Calculated properties

tetragonal CaSc2Pd3 (P4/mmm) by PBEsol (remark: without LO-TO splitting) → ω_max(Γ) 245 1/cm
CaAgScF6 (P42nm) by r²SCAN (remark: without LO-TO splitting) → ω_max(Γ) 560 1/cm
tetragonal WGe (P4/nmm) by PET-MAD-S 1.6 (machine-learned potential) (remark: without LO-TO splitting) → ω_max(Γ) 229 1/cm
monoclinic CsCu2Sc3Te6 (C2/m) by r2SCAN+rVV10 (remark: without LO-TO splitting) → ω_max(Γ) 256 1/cm
monoclinic In2AlGaP2Sb2 (Cm) by HSE06 (remark: without LO-TO splitting) → ω_max(Γ) 368 1/cm
L12 NbRu3, -2.4% (111) biaxial strain by PET-OMat-S (machine-learned potential) (remark: without LO-TO splitting) → ω_max(Γ) 231 1/cm
tetragonal BaVNiP2 (I-4m2), +1.6% (110) biaxial strain, out-of-plane dimension fixed by r²SCAN (remark: without LO-TO splitting) → ω_max(Γ) 399 1/cm
tetragonal Fe2Co (I4/mmm), pressurized to 12 GPa by MACE-MPA-0 (machine-learned potential) (remark: without LO-TO splitting) → ω_max(Γ) 287 1/cm